Calculated properties

We ran rev-vdW-DF2 on a sheet of PbSnO2 (P4mm) (4 layers) and found that its cleavage energy is 0.74 J/m².
When an ultrathin sheet of SeTeW (R3m, #160) (3-layer) is calculated with PBE+D3(BJ), the cleavage energy is 0.68 J/m².
When an ultrathin sheet of NbO₂ (P6₃/mmc, #194) (4-layer) is calculated with PBE+D3(BJ), the cleavage energy is 0.50 J/m².
When an ultrathin sheet of Ga₂SeTe (P3m1, #156) (2-layer) is calculated with PBE+D3(BJ), the cleavage energy is 0.34 J/m².
We ran CHGNet 0.3.0+D3(BJ) (machine-learned potential) on an ultrathin sheet of Bi₂MnTe₄ (R3̄m, #166) (1 monolayer) and found that its cleavage energy is 0.34 J/m².
When an ultrathin sheet of ReSSe (P1̄, #2) (1 monolayer) is calculated with PBE+D3(BJ), the cleavage energy is 0.49 J/m².
When a sheet of SrBiS2F (P4/nmm) (1 layer) is calculated with r2SCAN+D3(BJ), the cleavage energy is 0.58 J/m².
We ran vdW-DF on an ultrathin sheet of α-OSn (1 monolayer) and found that its cleavage energy is 0.29 J/m².
We ran SevenNet-l3i5+D3(BJ) (machine-learned potential) on a sheet of SnPtS2SeTe (Pm) (2 layers) and found that its cleavage energy is 0.45 J/m².
When an ultrathin sheet of STeW (R3m, #160) (2-layer) is calculated with optB88-vdW, the cleavage energy is 0.59 J/m².
We ran LDA on a sheet of hexagonal GaTe (P63/mmc) (3 layers) and found that its cleavage energy is 0.15 J/m².
When an ultrathin sheet of Br₂CuLi (P4̄m2, #115) (2-layer) is calculated with PBE+D3(BJ), the cleavage energy is 0.30 J/m².
We ran PBE+D3(BJ) on a sheet of HfSSe (C2/m) (1 layer) and found that its cleavage energy is 0.40 J/m².
When an ultrathin sheet of In₂SSe (Cm, #8) (1 monolayer) is calculated with SevenNet-l3i5+D3(BJ) (machine-learned potential), the cleavage energy is 0.27 J/m².
We ran PET-MAD-S 1.6+D3(BJ) (machine-learned potential) on an ultrathin sheet of Cl₃Sc (R3̄, #148) (2-layer) and found that its cleavage energy is 0.19 J/m².
We ran SevenNet-l3i5+D3(BJ) (machine-learned potential) on a sheet of As2Se3 (C2/m) (1 layer) and found that its cleavage energy is 0.43 J/m².
When an ultrathin sheet of Ga₂SSe (P6₃mc, #186) (4-layer) is calculated with PBE+D3(BJ), the cleavage energy is 0.31 J/m².
We ran PET-OMat-S+D3(BJ) (machine-learned potential) on an ultrathin sheet of CdI2-type HfSe₂ (4-layer) and found that its cleavage energy is 0.45 J/m².
When an ultrathin sheet of HfS₄Sn (C2/m, #12) (2-layer) is calculated with PBE+D3(BJ), the cleavage energy is 0.36 J/m².
When an ultrathin sheet of PTe₃Zn (C2/m, #12) (1 monolayer) is calculated with PBE+D3(BJ), the cleavage energy is 0.36 J/m².
When an ultrathin sheet of Se₄SnTa (P2/m, #10) (1 monolayer) is calculated with PBE+D3(BJ), the cleavage energy is 0.45 J/m².
When an ultrathin sheet of 3R-NbS₂ (2-layer) is calculated with optB88-vdW, the cleavage energy is 0.48 J/m².
When an ultrathin sheet of BiSbTe₃ (Cm, #8) (2-layer) is calculated with SevenNet-0+D3(BJ) (machine-learned potential), the cleavage energy is 0.43 J/m².
We ran PBE+D3(BJ) on a sheet of HfTaSe4 (P2/m) (2 layers) and found that its cleavage energy is 0.55 J/m².